DFT results

VRu2Zn (space group P4/mmm) | DFT-r2SCAN | bulk modulus 239 GPa
Ca1 Cl1 S1 Tl1, 2D form, two layers, parallel, Tl over S | r²SCAN+rVV10 (remark: doubtful) | conduction band minimum below the vacuum level 6.03 eV
Al1 Ga1 Ge1 Mg1 (space group Pm, monoclinic) | DFT-r2SCAN | Ga quadrupolar coupling constant C_Q (absolute value) 30.1 MHz | highest pure quadrupole resonance frequency of gallium 15.5 MHz | electric field gradient V_zz at Al -1.09 ×10²¹ V/m² | quadrupole asymmetry parameter for aluminum 0.08 | Al quadrupolar coupling constant C_Q (absolute value) 3.86 MHz | highest pure quadrupole resonance frequency of aluminum 1.16 MHz
Zr₀.₅Ti₀.₃Pb₀.₂O₁.₈ glass | r²SCAN+rVV10 (remark: a learned potential made the glass; this method failed its lab check; its conductivities tend to be low) | Allen–Feldman thermal conductivity κ_AF at T = 600 K 0.961 W/mK
In1 N1 Zr3 (space group Cmcm, orthorhombic), (001)-oriented surface, top layer ZrIn, then Zr and, on the other side, top layer Zr, then N | DFT-r2SCAN | mean specific surface energy 1.80 J/m^2 | mean direction-averaged surface stress (tensile positive) 3.1 N/m
Co6 Ni1 Ta1 (space group P4/mmm, tetragonal), (112)-oriented surface | DFT-r2SCAN | γ_surf 2.43 J/m^2
Co2 Ga1 Ni1 Y4 (space group Pmm2, orthorhombic) | WC (remark: doubtful: it includes the strain energy of another functional's geometry) | formation energy -0.34 eV per atom
Ag1 Al2 La1 Pt1 (space group P4/nmm, tetragonal) | DFT-r2SCAN | unscreened Drude plasma energy 4.42 eV | smallest eigenvalue of the unscreened plasma frequency tensor 2.87 eV | lowest plasmon excitation energy 12.86 eV | localised surface plasmon Q factor (−ε_1/ε_2) for 633 nm light 0.50 | solar absorptivity of the opaque material 36 % | visible light transmittance of a 10 nm film 34 %
Ga1 I4 Na1 Rb2 (space group P2/m, monoclinic) | r²SCAN+rVV10 | theoretical smallest direct gap 3.40 eV | theoretical band gap including spin-orbit coupling 3.22 eV
BiScTeO6 (space group P-31c) | DFT-r2SCAN | average energy of the polar longitudinal-optic modes 57 meV
Al8 Rh4 Ti3 (space group Fm3̄m, cubic) | DFT-r2SCAN | total magnetic moment per atom 0.00 μB per atom
ZrZn11Al (space group C2/m) | DFT-r2SCAN | mean Bader atomic volume of zirconium 16.8 Å³ | mean Bader atomic volume of zinc 15.0 Å³ | mean Bader atomic volume of aluminum 10.0 Å³